Formula & Space group & Theory & Remark & Result \\
\hline
ReRu₂Al₃Ge₂ & P4mm & DFT (r2SCAN) & - & magnetic moment per formula unit 0.00 μB \\
UWO5 & Pcca & DFT (r2SCAN) & - & magnetic moment 0.00 μB per formula unit \\
CoCr₂O₄ spinel & - & r²SCAN+U & - & net moment 3.00 μB/formula unit \\
BaAu₂SnSe₄ & I222 & r²SCAN+rVV10 & - & net magnetic moment 0.00 μB per formula unit \\
Gd4Ga2O9 & P21/c & DFT (r2SCAN) & the magnetic order is undecided & magnetic moment 0.00 μB/formula unit \\
Cs₃InSe₃ & P6₃/m & DFT (r2SCAN) & - & magnetic moment 0.00 μB per formula unit \\
Si2As2H & Pbam & DFT (r2SCAN) & - & total spin moment 0.00 μB/formula unit \\
Ag₄GeS₄ & I4̄ & DFT-PBE & - & magnetic moment 0.00 μB/formula unit \\
LiBa₂Ge & R3m & rev-vdW-DF2 & - & magnetic moment per formula unit 0.00 μB \\
GeAs2-type SiP₂ & - & r²SCAN+rVV10 & - & net magnetic moment 0.00 μB/formula unit \\
Hf₂Te & C2/m & DFT (r2SCAN) & - & total spin moment per formula unit 0.00 μB \\
FeSc₃O₆ & P6̄m2 & r²SCAN+U & - & magnetic moment 0.00 μB/formula unit \\
V₃Te₂Se & P6̄m2 & DFT (r2SCAN) & another spin order may be lower & magnetic moment per formula unit 8.24 μB \\
ZnTaO3 & P-1 & r²SCAN+rVV10 & - & total spin moment per formula unit 0.00 μB \\
CsRb₂CrF₆ & Fm3̄m & DD-RSH-CAM & another spin order may be lower & total magnetic moment 3.0 μB per formula unit \\
double perovskite Ca₂AlNbO₆ & - & DFT (r2SCAN) & - & net magnetic moment 0.00 μB/formula unit \\